At the DFT (r2SCAN) level, ZrTi2Ge in Cmcm shows an energy above hull of 95 meV/atom, a cohesive energy of 5.26 eV/atom, a states at Fermi level of 0.92 per eV per atom, an unenhanced Sommerfeld coefficient of 8.64 mJ/(mol K²) and a density of 5.93 g/cm³.
According to DFT (r2SCAN), SrMg2Zn in P4/nmm has an energy above hull of 53 meV/atom, a cohesive energy of 1.77 eV/atom, a states at Fermi level of 0.57 per eV per atom, an unenhanced Sommerfeld coefficient of 5.36 mJ/(mol K²) and a density of 3.10 g/cm³.
According to r2SCAN+rVV10, harmonic, CdTe2 in Pa-3 (element: Te) has a ratio of the lowest phonon gap's upper edge to its lower (1 if there is no gap) by r2SCAN of 1.39, a zero-point energy by r2SCAN of 17.1 meV per atom, a vibrational entropy at 298 K by r2SCAN of 146.4 J/(mol K), a mean frequency of Te's vibrations by r2SCAN of 100 cm⁻¹, a mean force constant of Te by r2SCAN of 91 N/m and a root-mean-square displacement of Te along one axis at 0 K by r2SCAN of 0.0416 Å.
According to DFT (r2SCAN), Pd2PtAu2 in R-3m has an energy above hull of 55 meV/atom, a cohesive energy of 4.18 eV/atom, a states at Fermi level of 0.83 per eV per atom, an unenhanced Sommerfeld coefficient of 9.80 mJ/(mol K²), a density of 16.62 g/cm³ and a formation energy with spin-orbit coupling of -0.043 eV/atom.
According to DFT (r2SCAN), RbBa2OsO6 in P2_1/c has an energy above hull of 37 meV/atom, a cohesive energy of 5.08 eV/atom, a states at Fermi level of 0.22 per eV per atom, an unenhanced Sommerfeld coefficient of 5.1 mJ/(mol K²), a density of 6.26 g/cm³ and a formation energy with spin-orbit coupling of -2.086 eV/atom.
At the PBEsol+DMFT level, W3VSe4Te4 in Pmm2 shows an electronic heat capacity coefficient γ of 8.66 mJ/(mol K²).
At the DFT (r2SCAN) level, Ba2CaPd4In3 in P-4m2 shows an energy above hull of 39 meV/atom, a cohesive energy of 3.65 eV/atom, a states at Fermi level of 0.61 per eV per atom, an unenhanced Sommerfeld coefficient of 14.5 mJ/(mol K²) and a density of 7.02 g/cm³.
According to DFT (r2SCAN), fergusonite PrNbO4 has a vibrational entropy (50 K) of 9.0 J/(mol K), a vibrational entropy (100 K) of 33.6 J/(mol K), a vibrational entropy (200 K) of 84.0 J/(mol K), a vibrational entropy (298 K) of 125.4 J/(mol K), a vibrational entropy (600 K) of 215.4 J/(mol K) and a vibrational entropy (1000 K) of 288.6 J/(mol K).
According to r2SCAN+rVV10, non-crystalline Zr23.5Ta6.8Lu2.3O67.4 (remark: a learned potential made the glass) has a vibrational entropy at 300 K of 2.32 k_B per atom and a zero-point energy of 68.7 meV/atom.
According to DFT (r2SCAN), Pd2Pt in I4/mmm has an energy above hull of 12 meV/atom, a cohesive energy of 4.65 eV/atom, a states at Fermi level of 1.36 per eV per atom, an unenhanced Sommerfeld coefficient of 9.60 mJ/(mol K²), a density of 14.99 g/cm³ and a formation energy with spin-orbit coupling of -0.024 eV/atom.
At the DFT (r2SCAN) level, amorphous W60Ir40 (remark: a learned potential made the glass) shows a states at Fermi level of 0.67 per eV per atom and a bare Sommerfeld coefficient of 1.9 ×10⁻⁴ k_B/K per atom.
According to PBEsol+DMFT, the (110) surface of B2 ZrCo in Pm-3m (11.1 Å film) (remark: not the ground state) has an electronic heat capacity coefficient γ of 6.398 mJ/(mol K²).
At the DFT (r2SCAN) level, TiCu5Sn2 in P4/mmm shows an energy above hull of 72 meV/atom, a cohesive energy of 3.86 eV/atom, a states at Fermi level of 0.32 per eV per atom, an unenhanced Sommerfeld coefficient of 6.08 mJ/(mol K²), a density of 8.56 g/cm³ and a formation energy with spin-orbit coupling of -0.021 eV/atom.
According to PBEsol+DMFT, Ti4Cu3Ni3 in Cmme (superlattice with 2/2 periodicity) has an electronic heat capacity coefficient γ of 24.59 mJ/(mol K²).
At the PBEsol+DMFT level, ReFe2Ni in P4/mmm (pressurized to 2.5 GPa) shows an electronic heat capacity coefficient γ of 38.976 mJ/(mol K²).
According to PBEsol+DMFT, antiperovskite Cr3NAs has an electronic heat capacity coefficient γ of 30.195 mJ/(mol K²).
At the DFT (r2SCAN) level, In2Rh3O8 in C2/m shows an energy above hull of 50 meV/atom, a cohesive energy of 4.60 eV/atom, a states at Fermi level of 0.35 per eV per atom, an unenhanced Sommerfeld coefficient of 10.5 mJ/(mol K²) and a density of 7.16 g/cm³.
At the DFT (r2SCAN) level, CsGa3 in I-4m2 shows a vibrational entropy (50 K) of 27.6 J/(mol K), a vibrational entropy (100 K) of 71.2 J/(mol K), a vibrational entropy (200 K) of 131.2 J/(mol K), a vibrational entropy (298 K) of 169.2 J/(mol K), a vibrational entropy (600 K) of 237.6 J/(mol K) and a vibrational entropy (1000 K) of 288.4 J/(mol K).
At the DFT (r2SCAN) level, NiGaS2 in I2_12_12_1 shows an isochoric heat capacity (50 K) of 22.8 J/(mol K), an isochoric heat capacity (100 K) of 49.2 J/(mol K), an isochoric heat capacity (200 K) of 78.8 J/(mol K), an isochoric heat capacity (298 K) of 89.2 J/(mol K), an isochoric heat capacity (600 K) of 96.8 J/(mol K) and an isochoric heat capacity (1000 K) of 98.8 J/(mol K).
At the DFT (r2SCAN) level, La2Sn5 in Cmmm shows an energy above hull of 0.0 meV/atom, a cohesive energy of 4.09 eV/atom, a states at Fermi level of 0.37 per eV per atom, an unenhanced Sommerfeld coefficient of 6.02 mJ/(mol K²), a density of 7.25 g/cm³ and a formation energy with spin-orbit coupling of -0.643 eV/atom.
According to DFT (r2SCAN), Y3WC3 in Cmcm has an energy above hull of 0.0 meV/atom, a cohesive energy of 6.64 eV/atom, a states at Fermi level of 0.31 per eV per atom, an unenhanced Sommerfeld coefficient of 5.11 mJ/(mol K²), a density of 6.69 g/cm³ and a formation energy with spin-orbit coupling of -0.467 eV/atom.
At the r2SCAN+rVV10 level, Y8IrS3 in P6_3mc shows an energy above hull of 89 meV/atom, a cohesive energy of 5.56 eV/atom, a states at Fermi level of 0.35 per eV per atom, an unenhanced Sommerfeld coefficient of 10.1 mJ/(mol K²), a density of 5.14 g/cm³ and a formation energy with spin-orbit coupling of -1.258 eV/atom.
According to r2SCAN, harmonic, at constant volume, Zn16Ti7GeO32 in C2 has a harmonic heat capacity at 298 K by r2SCAN of 1086 J/(mol K).
According to PBEsol+DMFT, LaRu2Ge2 in I4/mmm has an electronic heat capacity coefficient γ of 5.465 mJ/(mol K²).